Calculated properties

At the DFT-r2SCAN level, ScAg3Au12 (P4/mmm) shows a volume of 17.6 Å³/atom.